DFT results

Hf2ZrN4 in Cmcm | r2SCAN | cell volume (Z = 4) 335.4 Å³
wurtzite zinc selenide in P6_3mc, hexagonal | PBE+D3(BJ) | unit cell volume (Z = 2) 90.78 Å³ | volume per atom 22.69 Å³
tetragonal LaNiBi2 intermetallic in P4/nmm, tetragonal | r2SCAN | cell volume V 210.7 Å³ | number of formula units Z 2 | volume per atom 26.34 Å³
Mo2RhS2Se4 in P3m1 | rVV10 | conventional cell volume 189.8 Å³ | number of atoms in the cell 9
orthorhombic lutetium nickelate | r²SCAN+U | unit cell volume (20 atoms) 206.0 Å³
orthorhombic cesium gadolinium mercury selenide CsGdHgSe3 in Cmcm, orthorhombic | HSE06 | cell volume 786.0 Å³ | number of formula units Z 4
TiTa3Nb2Ru6 in P4mm | HISS | cell volume 184.4 Å³ | number of atoms in the cell 12
tetragonal lead(IV) sulfide in P4_2/mnm, tetragonal | LDA | unit-cell volume 153.1 Å³ | number of atoms in the cell 6
rhombohedral Si6H12N3OP in R3m, rhombohedral | HSE06+D3 | volume of the unit cell (hexagonal axes) 894.3 Å³ | number of formula units Z 3 | volume per atom 12.96 Å³
orthorhombic ruthenium arsenide in Pnma, orthorhombic | r2SCAN | cell volume V (Z = 4) 121.8 Å³
cubic cadmium lead fluoride CdPb3F8 in Pm-3m, cubic | PET-OMAD-S (machine-learned potential) | cell volume (Z = 1) 191.7 Å³
monoclinic SbSn2 in P2, monoclinic | PBEsol | unit cell volume (Z = 4) 328.0 Å³ | volume per atom 27.33 Å³